We ran DFT (r2SCAN) on the Ca-Ni-Zn compound Ca3Ni3Zn (Cmcm) and found that its volume of the unit cell (Z = 4) is 550.8 Å³.
We ran vdW-DF3-opt2 on the cesium sodium zinc antimonide CsNaZn2Sb2 (P-3m1) and found that its cell volume is 180.1 Å³ and its number of formula units Z is 1.
When Fe4CoPd3 (Im-3m) is calculated with DFT (r2SCAN), the cell volume V (Z = 2) is 215.2 Å³.
When the hafnium titanium carbide HfTi4C5 (R-3m) is calculated with GFN1-xTB (tight binding), the cell volume V (hexagonal axes) is 306.9 Å³, the number of formula units Z is 3 and the volume per atom is 10.23 Å³.
We ran DFT (PBE) on the Ir-Pt-Cu-Al compound IrPtCu2Al8 (C222) and found that its unit-cell volume is 372.9 Å³ and its number of atoms in the cell is 24.
We ran revPBE on rock-salt TiC (Fm-3m) and found that its unit-cell volume is 82.22 Å³ and its number of formula units Z is 4.
When the silver aluminum sulfide AgAlS2 (P4_2/m) is calculated with DFT (r2SCAN), the conventional cell volume is 219.3 Å³ and the number of atoms in the cell is 8.
When 3R-WS2 is calculated with optB88-vdW, the volume of the unit cell (hexagonal axes, 9 atoms) is 166.1 Å³.
We ran DFT (r2SCAN) on Sc6Cu2O (P21/c) and found that its volume of the unit cell is 327.4 Å³ and its number of formula units Z is 2.
When orthorhombic perovskite ZnGeO3 is calculated with DFT (r2SCAN), the unit cell volume (20 atoms) is 185.2 Å³.
We ran DFT (LDA) on the hafnium zirconium oxide HfZrO4 (I4_1/a) and found that its cell volume (24 atoms) is 256.1 Å³.
We ran r2SCAN+rVV10 on K4Cu3Cl8 (Cmmm) and found that its conventional cell volume (Z = 2) is 798.6 Å³.